First-principles data

DFT (LDA) predicts that Rh₄NiCu (P3m1, #156) has a conventional cell volume (Z = 1) of 75.40 Å³. DFT-r2SCAN predicts that MgTiTaN₃ (C2/m, #12) has a conventional cell volume of 240.0 Å³, a number of atoms in the cell of 24 and a volume per atom of 10.00 Å³. r2SCAN+rVV10 gives In₃GaN₄ (I4̄2m, #121) a conventional cell volume of 229.1 Å³ and a number of formula units Z of 2. r2SCAN+rVV10 gives CaPuBr6 (R-3) a conventional cell volume (hexagonal axes, 24 atoms) of 789.1 Å³. DFT-HSE06 gives Na₄SeO₅ (I4, #79) a conventional cell volume (Z = 2) of 248.9 Å³. DFT-r2SCAN gives Cu₃VSe₄ (I4̄3m, #217) a conventional cell volume of 288.2 Å³ and a number of formula units Z of 2. DFT-r2SCAN predicts that Li₂Cu₃Al (P6₃/mmc, #194) has a conventional cell volume of 166.9 Å³ and a number of atoms in the cell of 12. DFT-r2SCAN gives WAlGe (Fdd2, #43) a conventional cell volume (Z = 8) of 357.8 Å³. DFT-PBEsol gives HfZrTi2Si4 (Pmmm) a conventional cell volume of 126.1 Å³, a number of atoms in the cell of 8 and a volume per atom of 15.76 Å³. DFT-PBE predicts that Na2O (Pnma) has a conventional cell volume of 164.4 Å³ and a number of atoms in the cell of 12. DFT-PBE predicts that CaAlH₅ (C2/c, #15) has a conventional cell volume (Z = 4) of 333.5 Å³ and a volume per atom of 11.91 Å³. PET-MAD-S 1.6 (machine-learned potential) predicts that MgZnO2 (Cm) has a conventional cell volume of 378.1 Å³, a number of formula units Z of 8 and a volume per atom of 11.81 Å³. DFT-HSE06 predicts that Ba₂CN₂Cl₂ (C2/m, #12) has a conventional cell volume of 350.3 Å³ and a number of formula units Z of 2. r2SCAN+rVV10 gives C22H12S (P21) a conventional cell volume of 658.0 Å³ and a number of formula units Z of 2. DFT-r2SCAN gives LaRuAl₅ (P4/mmm, #123) a conventional cell volume of 136.4 Å³ and a number of atoms in the cell of 7. GFN1-xTB (tight binding) predicts that BiGa2AlP4 (Pm) has a conventional cell volume of 183.4 Å³, a number of formula units Z of 1 and a volume per atom of 22.92 Å³. DFT-r2SCAN gives AuScS₂ (R3̄m, #166) a conventional cell volume (hexagonal axes) of 272.9 Å³ and a number of atoms in the cell of 12. WC predicts that Na₃InP₂ (Ibam, #72) has a conventional cell volume (24 atoms) of 590.3 Å³ and a volume per atom of 24.60 Å³. HSE06+D3 predicts that GeIBr₂ (C2/m, #12) has a conventional cell volume (Z = 4) of 672.2 Å³. DFT-r2SCAN predicts that NbWMo₄ (Cmmm, #65) has a conventional cell volume (12 atoms) of 192.2 Å³ and a volume per atom of 16.01 Å³. r2SCAN+rVV10 predicts that RaTe₃ (P4̄2₁m, #113) has a conventional cell volume of 294.7 Å³ and a number of formula units Z of 2. PET-OMat-S (machine-learned potential) predicts that Zn6S3Se2Te (P31m) has a conventional cell volume (12 atoms) of 273.8 Å³ and a volume per atom of 22.82 Å³. DFT-PBEsol predicts that Ag₂H₂OS (Pm, #6) has a conventional cell volume of 82.93 Å³ and a number of formula units Z of 1. r2SCAN+rVV10 gives SnWS₄ (P1, #1) a conventional cell volume (Z = 1) of 125.8 Å³.